## GaBaSbF (P4/nmm)
r2SCAN results
N(E) within ~0.2 eV of E$_F$: 0.177 states/eV per atom

## SnPtO$_4$ (P2/m)
r2SCAN results
largest ω$_{LO}$ among the polar modes: 748 cm^-1

## CuMg14AlO16 (Pmmm)
r2SCAN results
C44: 140 GPa
C55: 144 GPa
C66: 149 GPa

## GaMgAg$_2$F$_7$ weberite
r2SCAN results
C11: 143 GPa
C12: 69.3 GPa
C13: 57.1 GPa
C22: 125 GPa
C23: 63.2 GPa
C33: 107 GPa

## Na4ThSe4 (C2/m)
r2SCAN+rVV10 results
shortest Na–Se bond length: 2.85 Å
shortest Th–Se bond length: 2.88 Å

## zinc-blende InP (F-43m), +0.8% uniaxial strain along [110]
r2SCAN results
lowest optical phonon frequency at Γ (imaginary shown as negative): 293.9 cm^-1
direction-averaged lattice contribution to the thermal conductivity at room temperature: 74.49 W/mK
average lattice thermal conductivity of the isotopically pure crystal at room temperature: 75.26 W/mK
experiment: InP (zincblende, F-43m): thermal conductivity 0.67 W/(cm K) (300 K, n-type, 7e15 to 2e17 cm-3, macrocrystalline)

## Pt(111) on MgAu(100), lattice match 4
r2SCAN+rVV10 results
work of separation W$_{sep}$: 3.58 J m-2
shortest film–substrate distance: 2.58 Å
Φ(Pt) − Φ(MgAu): 2.23 eV

## ordered GeSe$_{0.25}$S$_{0.75}$ (P$\bar{1}$), neutral V$_\text{S}$ center, site 2i at 0.19 0.21 0.66, S-rich
r2SCAN+rVV10 results
energy of formation with atoms fixed at their unrelaxed positions: 2.86 eV
net magnetic moment change Δμ: 0.0 Bohr magnetons

## TaMoN(001) on top of CaS(100)
r2SCAN+rVV10 with HSE06 band edges results
remark: this method failed a lab check: a barrier's change between two metals on one substrate
barrier height Φ$_{Bn}$: 0.341 eV
barrier height Φ$_{Bp}$: 3.05 eV

## AuCo$_2$FeN (P4/mmm)
r2SCAN results
V$_{zz}$(Fe): -4.63 ×10²¹ V/m²
Fe-site field-gradient asymmetry parameter: 0.00
V$_{zz}$(Co): 4.36 ×10²¹ V/m²
Co-site field-gradient asymmetry parameter: 0.93
absolute value of the nuclear quadrupole coupling constant of cobalt: 44.3 MHz
highest zero-field quadrupole resonance frequency of the Co nuclei: 8.61 MHz

## Ag2HgSiSe4 (Pmn21)
TASK results
electron effective mass m*: 0.15 m₀

## AlGa$_6$N$_3$As$_4$ (R3m)
PET-OMat-S (machine-learned potential) results
volume: 18.2 A^3/atom

## CdBeGe$_2$As$_4$ (I$\bar{4}$), +2% uniaxial strain along [001], other dimensions held
HSE06 results
average nearest-neighbor distance ⟨d$_{NN}$⟩: 2.389 Å
shortest Ge nearest-neighbour distance: 2.451 Å
maximum distance from Ge to its first-shell neighbors: 2.481 Å

## Na2LaScSeS3 (Pm), +2% biaxial strain in the (010) plane, other dimensions held
HSE06 results
calculated energy gap: 2.90 eV

## beta-Si3N4 (P63/m), B on Si's site next to interstitial O
r2SCAN results
remark: the host may rearrange around B_Si–O_i(-3); B_Si–O_i can rearrange into a lower defect
(-/3-) defect level above the top of the valence band: 2.36 eV

## hexagonal lanthanum oxide, N$_\text{O}$-Si$_\text{La}$ pair
HSE06 results
pairing energy ((N$_\text{O}$–Si$_\text{La}$)$^{0}$ formed from N$_\text{O}^{-}$ + Si$_\text{La}^{+}$, energy released on pairing): 0.56 eV
pairing energy ((N$_\text{O}$–Si$_\text{La}$)$^{2-}$ formed from N$_\text{O}^{-}$ + Si$_\text{La}^{-}$, energy released on pairing): 0.38 eV

## MoSr$_3$O$_6$ (P2$_1$/c)
r2SCAN shifted to the HSE06 gap results
direct-transition absorption onset at α = 1 × 10⁴ cm⁻¹: 4.03 eV
calculated offset of the absorption onset above the band gap: 0.34 eV
direct-transition absorption onset at α = 10 × 10⁴ cm⁻¹: 4.26 eV
direct absorption coefficient at 589 nm: 0.00 per μm
maximum theoretical PV efficiency for a 0.5-micrometer-thick absorber (direct absorption only): 0.0 %

## Au$_2$KCsF$_8$ (Imm2), on the lattice of CsRbAu2F8
PBEsol results
lowest optical phonon frequency at Γ (imaginary shown as negative): -38.06 cm^-1
average high-frequency dielectric constant: 2.497
long-wavelength refractive index n$_∞$ averaged over polarisation directions: 1.580

## AlAg$_2$BS$_4$ (I$\bar{4}$), electrons as charge carriers
HSE06+SOC results
maximum S²σ/τ at room temperature: 3.4 ×10¹⁰ W/(m K² s)
maximum S²σ/τ at 600 K: 16 ×10¹⁰ W/(m K² s)
maximum S²σ/τ at 900 K: 40 ×10¹⁰ W/(m K² s)

## Pt$_{31}$GeS$_{32}$ (Amm2)
r2SCANh results
volume: 18.6 A^3/atom

## Ta$_2$TiC$_2$ (Immm)
optB88-vdW results
volume: 12.8 A^3/atom

## VTaCsS$_5$ (P$\bar{1}$)
r2SCAN+rVV10 results
volume: 25.7 A^3/atom

## junction between NaTaO$_3$ and La$_{0.5}$Bi$_{0.5}$ScO$_3$ on a (001) GdScO$_3$ substrate
a dielectric-dependent hybrid+SOC results
VBO (NaTaO$_3$ relative to La$_{0.5}$Bi$_{0.5}$ScO$_3$): -0.896 eV
calculated E$_g$(NaTaO$_3$): 4.162 eV
calculated E$_g$(La$_{0.5}$Bi$_{0.5}$ScO$_3$): 3.787 eV

## PtIn$_2$(111) on TiO$_2$(112) [I4$_1$/amd]
r2SCAN+rVV10 results
shortest film–substrate distance: 2.23 Å
potential step due to the interface dipole: -1.10 eV